r2SCAN meta-GGA run on Pb3(AsO4)2 (lead(II) arsenate) (#166) finished: net moment = 0.00 μB/formula unit
r2SCAN+rVV10 run on KZnSb (#194) finished: net magnetic moment per formula unit = 0.00 μB
HSE06 hybrid DFT run on BaMnP2O7 (#2) (remark: other calculations of this phase find no net moment) finished: net magnetic moment = 5.00 μB/formula unit
r2SCAN+U run on K2NiF5 (#71) finished: magnetic moment = 0.00 μB per formula unit
optB86b-vdW run on Tl3GaS3 (P21/c) finished: magnetic moment = 0.00 μB/formula unit
DFT (PBEsol) run on CoCu3Al2 (#12) (remark: another spin order may be lower) finished: total magnetic moment = 1.61 μB/formula unit
DFT (PBEsol) run on Ru4Co4Ni3Rh (#42) (remark: another spin order may be lower) finished: net moment = 7.28 μB per formula unit
r2SCAN meta-GGA run on NiPt2Zn3 (#164) finished: magnetic moment = 0.00 μB per formula unit